DFT results

At the DFT (r2SCAN) level, ordered Ti₄Zn₀.₅Cd₀.₅ in Cmmm shows a calculated density of 5.418 g cm⁻³, an average nearest-neighbour interatomic distance of 2.875 Å, a unit-cell parameter a of 4.066 Å, a unit-cell parameter b of 20.79 Å, a c lattice constant of 4.066 Å and an average nearest-neighbor distance around Zn (CN = 12) of 2.910 Å.
As measured, DyAlO3 (Pnma) has a density of 7.702 g/cm³ (perovskite, from unit-cell volume). At the DFT (r2SCAN) level, DyAlO₃ perovskite shows a calculated density of 7.78 g cm⁻³ and an energy above the lowest-energy combination of other phases of -9 meV/atom.
At the r²SCAN+rVV10 level, a-Si₁₆Te₁₁Se₇₃ (at.%) (remark: a learned potential made the glass) shows a mass density (ρ) of 4.076 g cm⁻³, an E of 14.047 GPa, an average CN of 2.337, a mean bond distance of 2.367 Å and a formation energy per atom of -0.143 eV per atom.
At the r²SCAN+rVV10 level, amorphous Sb48Se52 (remark: a learned potential made the glass) shows a mass density (ρ) of 5.353 g cm⁻³, an E of 21.222 GPa, an average CN of 2.624, a mean bond distance of 2.686 Å and a formation energy per atom of -0.139 eV per atom.
At the DFT (r2SCAN) level, Li₃Y₂AlN₄ in P3̄m1 shows a calculated density of 4.14 g cm⁻³, an energy above the lowest-energy combination of other phases of 100 meV/atom and an atomisation energy per atom of 4.85 eV per atom.
At the r²SCAN+rVV10 level, PtHfTeSe₆ in P3m1 shows a calculated density of 7.38 g cm⁻³, an energy above the lowest-energy combination of other phases of 22 meV/atom, an atomisation energy per atom of 4.15 eV per atom and a density of states at the Fermi energy of 0.05 per eV per atom.
According to DFT (r2SCAN), CaNi₂Al in Fm3̄m has a calculated density of 5.06 g cm⁻³, an energy above the lowest-energy combination of other phases of 291 meV/atom, an atomisation energy per atom of 3.85 eV per atom and a density of states at the Fermi energy of 0.68 per eV per atom.
At the DFT (r2SCAN) level, GaSb₄F₁₃ in I4̄ shows a calculated density of 4.61 g cm⁻³.
At the r²SCAN+rVV10 level, a-Ga₈Si₂₃Te₆₉ (at.%) (remark: a learned potential made the glass) shows a mass density (ρ) of 4.712 g cm⁻³, an E of 19.119 GPa, an average CN of 2.730, a mean bond distance of 2.591 Å and a formation energy per atom of -0.034 eV per atom.
At the DFT (r2SCAN) level, Co₅₆Hf₁₈Fe₁₂P₁₄ metallic glass (at.%) (remark: a learned potential made the glass) shows a mass density (ρ) of 9.94 g cm⁻³.
At the r²SCAN+D3(BJ) level, Hf₂ZrSe₃Te₃ in P3m1 shows a calculated density of 7.078 g cm⁻³, an average nearest-neighbour interatomic distance of 2.766 Å, a unit-cell parameter a of 3.844 Å, a c lattice constant of 19.58 Å and a mean bond length between the Zr site and its 6 nearest neighbours of 2.882 Å.
According to DFT (r2SCAN), Sr₂Hf₇O₁₆ in R3̄ has a calculated density of 8.94 g cm⁻³, an energy above the lowest-energy combination of other phases of 4 meV/atom and an atomisation energy per atom of 7.51 eV per atom.
According to DFT (r2SCAN), Ti7Mn8Ga in Pm-3m has a calculated density of 6.25 g cm⁻³, an atomisation energy per atom of 4.00 eV per atom and a density of states at the Fermi energy of 0.73 per eV per atom.
At the r²SCAN+rVV10 level, a-SiO₂–Al₂O₃–HfO₂ (43.6 mol% SiO₂, 21.2 mol% Al₂O₃, 35.2 mol% HfO₂) (remark: a learned potential made the glass) shows a mass density (ρ) of 4.74 g cm⁻³.
At the r²SCAN+rVV10 level, a-Si₀.₅₃Mg₀.₄₇O₀.₇₅N₀.₅₂ (remark: a learned potential made the glass) shows a mass density (ρ) of 2.90 g cm⁻³.
At the r²SCAN+U+rVV10 level, Nb₂VO₇ in Cc shows a calculated density of 5.14 g cm⁻³ and an energy above the lowest-energy combination of other phases of 30 meV/atom.